First-principles data

r²SCAN gives rhombohedral hafnium zirconium nitride (HfZr3N4) (R-3m) an enthalpy of formation of -1.9 eV atom⁻¹.

HSE gives orthorhombic niobium zirconium carbide (NbZr2C) (Cmcm) (+1% isotropic strain within the (010) plane) an atomic volume of 17 A^3/atom.

r²SCAN gives rhombohedral yttrium rhodium hydride (YRh3H6) (R32) an atomic volume of 8 A^3/atom.

r²SCAN gives CaPt2GaGe (P4/nmm) a resistivity × MFP, worst axis of 26.5 ×10⁻¹⁶ Ω m².

r²SCAN gives Sr3NiC4 (C2/m) a modulus of elasticity in shear of 23.8 GPa, a Young's modulus E of 62.6 GPa, a Poisson's ratio ν of 0.32, a ρ_calc of 4.25 g/cm^3, a bulk modulus −V(∂P/∂V) of 54.8 GPa and an elastic anisotropy (universal index) of 5.6.

GGA-PBEsol gives orthorhombic rubidium magnesium gold telluride (RbMgAuTe2) (Cmme) a min. optical phonon freq. at Γ (imag. as negative) of -26.85 cm⁻¹, an ε_∞ (isotropic average) of 6.106 and an orientationally averaged refractive index in the long-wavelength limit of 2.471.

r2SCAN+rVV10 predicts that trigonal lithium thallium zirconium chloride (LiTlZrCl6) (P-31c) has an E_hull of 31 meV/atom, an E_coh per atom of 3.95 eV atom⁻¹, a ρ_calc of 3.41 g/cm^3 and a formation energy with SOC of -1.944 eV atom⁻¹.

r2SCAN with HSE06 band edges gives a Ni-for-Ba substitution (Ni_Ba) in tetragonal barium gold oxide (BaAu2O4) (I41/a) (host decomposition products as atomic reservoirs) (remark: further charges may be stable) a formation energy E_f of the defect with charge 0 for a Fermi level at the top of the valence band of 4.08 eV and a formation energy E_f of the defect with charge -2 for a Fermi level at the top of the valence band of 9.94 eV.

HSE06 + SOC predicts that negative charge carriers (e⁻) in monoclinic Ag2HgGeTe2Se2 (C2) has a largest ratio of power factor to scattering time at 300 K with a thermopower of at least 100 μV/K in magnitude of 1.1 ×10¹⁰ W/(m K² s) and a largest ratio of power factor to scattering time at 600 K with a thermopower of at least 100 μV/K in magnitude of 4.0 ×10¹⁰ W/(m K² s).

HSE predicts that cubic Ra2LaAsO6 (Fm-3m) has a theoretical energy band gap of 5.4 eV.

r2SCAN+rVV10 predicts that CdGaAl3Sb4Se (R3m) has a ρ_calc of 4.76 g/cm^3, a signed distance to the hull of all other phases (positive above) of 19 meV/atom and an E_coh per atom of 3.27 eV atom⁻¹.

r²SCAN predicts that orthorhombic intermetallic Y2RuPdGa4 (Amm2) has an unscreened plasma frequency of 3.80 eV, an rms electron group velocity at E_F of 3.87 ×10⁵ m/s, a ρ·λ of 14.4 ×10⁻¹⁶ Ω m², a lowest Drude plasma frequency of 3.16 eV, a maximum plasma frequency of 4.41 eV and a ρ_0λ along the best axis of 11.4 ×10⁻¹⁶ Ω m².

r2SCAN with HSE06 band edges gives the S vacancy (V_S) in cubic HfOS (P213) (defect formation energy minimized over growth conditions) (remark: further charges may be stable) a ΔH_f (E_F = E_VBM + E_g/2) of 1.31 eV.

r²SCAN predicts that Cu2SnSe2S (Cmc21) has a bulk modulus B of 66 GPa.

r²SCAN gives tetragonal intermetallic ScNiAl5 (P4/mmm) an EFG V_zz (Sc) of -0.29 ×10²¹ V/m², a quadrupole asymmetry parameter for scandium of 0.00, a magnitude of e²qQ/h at the Sc site of 1.53 MHz, a highest nuclear quadrupole resonance frequency of scandium of 0.327 MHz, an EFG V_zz (Ni) of 0.34 ×10²¹ V/m² and a quadrupole asymmetry parameter for nickel of 0.00.

HSE06 + SOC gives holes in PbBi4Te7 (P-3m1) a 300 K Seebeck coefficient when doped to 1e+18 carriers per cubic centimeter of 122 μV/K, a 300 K Seebeck coefficient when doped to 1e+19 carriers per cubic centimeter of 268 μV/K and a 300 K Seebeck coefficient when doped to 1e+20 carriers per cubic centimeter of 110 μV/K.